Calculated properties

According to DFT (r2SCAN), Zr2O (P-3m1, no. 164) has a mean surface energy of the equilibrium shape of 1.63 J/m², a share of the equilibrium shape on its main form of face of 38 %, a flatness of the equilibrium shape of 1.29, an elongation of the equilibrium shape of 1, a sphericity of the equilibrium shape of 0.91 and a formation energy of a 5 nm particle of -1.697 eV per atom.
According to DFT (r2SCAN), BaSc2TeSe2S (Cmcm, no. 63) has a mean surface energy of the equilibrium shape of 0.48 J/m², a share of the equilibrium shape on its main form of face of 55 %, a flatness of the equilibrium shape of 1.12, an elongation of the equilibrium shape of 1.25, a sphericity of the equilibrium shape of 0.88 and a formation energy of a 5 nm particle of -1.929 eV per atom.
At the DFT (r2SCAN) level, MnRh2Hg (P21/m, no. 11) shows a mean surface energy of the equilibrium shape of 0.88 J/m², a share of the equilibrium shape on its main form of face of 58 %, a flatness of the equilibrium shape of 2.83 and an elongation of the equilibrium shape of 1.01.
According to DFT (r2SCAN), Ruddlesden-Popper Sr2TiO4 (I4/mmm) has a mean surface energy of the equilibrium shape of 0.957 J/m², a share of the equilibrium shape on its main form of face of 38 %, a flatness of the equilibrium shape of 1.25, an elongation of the equilibrium shape of 1, a sphericity of the equilibrium shape of 0.88 and a formation energy of a 5 nm particle of -3.235 eV per atom.
At the DFT (r2SCAN) level, Sn5SbTe4 (I4/mmm, no. 139) shows a mean surface energy of the equilibrium shape of 0.22 J/m², a share of the equilibrium shape on its main form of face of 39 %, a flatness of the equilibrium shape of 1.22, an elongation of the equilibrium shape of 1, a sphericity of the equilibrium shape of 0.91 and a formation energy of a 5 nm particle of -0.132 eV per atom.
At the DFT (r2SCAN) level, Ni9Be3Si4 (Pm-3m, no. 221) shows a mean surface energy of the equilibrium shape of 1.85 J/m², a flatness of the equilibrium shape of 1, an elongation of the equilibrium shape of 1, a sphericity of the equilibrium shape of 0.92 and a formation energy of a 5 nm particle of -0.331 eV per atom.
At the DFT (r2SCAN) level, Li2Pd2B (P4/mbm, no. 127) (face: (0 0 1)) shows a mean surface energy of the equilibrium shape of 1.21 J/m², a share of the equilibrium shape on its main form of face of 31 %, a flatness of the equilibrium shape of 1.54, an elongation of the equilibrium shape of 1, a sphericity of the equilibrium shape of 0.93 and a formation energy of a 5 nm particle of -0.256 eV per atom.
At the DFT (r2SCAN) level, BaIn2O4 (Pnma) shows a mean surface energy of the equilibrium shape of 1.065 J/m², a share of the equilibrium shape on its main form of face of 32 %, a flatness of the equilibrium shape of 1.12, an elongation of the equilibrium shape of 1.09, a sphericity of the equilibrium shape of 0.94 and a formation energy of a 5 nm particle of -2.049 eV per atom.